Within r²SCAN+SOC, Ba2Ca3Bi4 (P21/c, no. 14) (remark: The undoped crystal's own electrons and holes change the coefficient by 10 μV/K or more up to 10¹⁸ per cm³ at 300 K, up to 10¹⁹ at 600 K and up to 10²⁰ at 900 K, and the second set's often at heavier doping and lower temperature too. Those values hang on the gap, and on giving electrons and holes the same relaxation time. r2SCAN usually makes a gap too narrow. HSE06 gives these bands a gap of 0.31 eV) is found to have a Seebeck coefficient α without doping (third most conductive axis, T = 300 K) of -1 uV/K, a Seebeck coefficient α without doping (third most conductive axis, T = 600 K) of -77 uV/K and a Seebeck coefficient α without doping (third most conductive axis, T = 900 K) of -99 uV/K.
Ba2Bi2O2S3 (C2/m) was studied in HSE06+SOC, where its 900 K thermoelectric power (TEP) without doping equals -27 uV/K.